Simulation summary

Within r²SCAN + spin-orbit coupling, conduction electrons in TlC3H2Se [P-1] is found to have a maximum power factor divided by relaxation time at 300 K of 10 ×10¹⁰ W/(m K² s), a maximum power factor divided by relaxation time at 600 K of 26 ×10¹⁰ W/(m K² s) and a maximum power factor divided by relaxation time at 900 K of 36 ×10¹⁰ W/(m K² s).
La4FeOS6 [P6_3mc] was studied in r²SCAN, where its average net Bader charge per La atom equals 1.96 e, its average net Bader charge per Fe atom equals 1.06 e, its average net Bader charge per O atom equals -1.36 e and its average net Bader charge per S atom equals -1.26 e.
AlSn4 [P2/c] was studied in r²SCAN, where its N(EF) with SOC equals 0.46 per eV per atom.
Within r²SCAN+U+rVV10, Cs2VI2Br4 [I4/mmm] is found to have an average Bader volume of Cs of 37.1 Å^3, an average Bader volume of V of 9.9 Å^3, an average Bader volume of I of 45.4 Å^3 and an average Bader volume of Br of 36.7 Å^3.
Within r²SCAN+rVV10, trigonal Ta2C(0001)/cubic ZnS(100), coincidence cell 2 (remark: this method failed a lab check: work of separation) is found to have a separation work of 2.64 J/m².
Ag2F3 [P4mm] was studied in r²SCAN, where its net spin moment equals 0.00 μ_B/atom.
SrCuBi2 [I4/mmm] was studied in r²SCAN+rVV10, where its average net Bader charge per Sr atom equals 1.36 e, its average net Bader charge per Cu atom equals -0.15 e and its average net Bader charge per Bi atom equals -0.60 e.
Sr3B2N4 [Immm] was studied in r²SCAN, where its calculated smallest direct gap equals 2.08 eV.
A self-localized hole in LaInS3 [Pnma] was studied in r²SCAN, where its self-trapping energy equals 0.14 eV, its height of the level above the top of the valence band equals 0.61 eV and its lattice distortion energy equals 0.47 eV.
Within r²SCAN+rVV10, Sr4SbAs2 [I-42d] is found to have a bulk modulus K of 39 GPa.
Within r²SCAN+rVV10, Y8AuAs3Te4 [R-3m] is found to have an average Bader volume of Y of 16.3 Å^3, an average Bader volume of Au of 37.1 Å^3, an average Bader volume of As of 34.3 Å^3 and an average Bader volume of Te of 40.2 Å^3.
Within r²SCAN, Nb4B2TiSe [P-6m2] is found to have a ΔHf of -0.50 eV atom⁻¹.